Calculated properties

crystal & space group & functional & reflectance dip wavelength [nm] & minimum reflectance of the dip [%] \\
\hline
La4SiAs2 & I-42d & r2SCAN+rVV10 & 600 & 31 \\
intermetallic ZrPd3Au2 & Cmmm & DFT (r2SCAN) & 480 & 52 \\
intermetallic Sr2ZnAl2 & C2/m & DFT (r2SCAN) & 560 & 50 \\
yttrium tin antimonide (Y2SnSb) & Cmcm & r2SCAN+rVV10 & 720 & 39 \\
V3Ga & Cmcm & DFT (r2SCAN) & 540 & 53 \\
1T-NbSe2 & - & r2SCAN+rVV10 & 470 & 23 \\
intermetallic CaPd2Sn2 & P4/nmm & DFT (r2SCAN) & 400 & 28 \\
BaSrNi4Sn2 & P-6m2 & DFT (r2SCAN) & 650 & 43 \\
Mo2NiRh & Pmmn & DFT (r2SCAN) & 620 & 61 \\
Y8AsTe4Se3 & R-3m & r2SCAN+rVV10 & 430 & 18 \\
sodium lithium arsenide (Na2LiAs2) & C2/m & DFT (r2SCAN) & 690 & 14 \\
intermetallic La2RhPd3In2 & P3m1 & DFT (r2SCAN) & 540 & 43 \\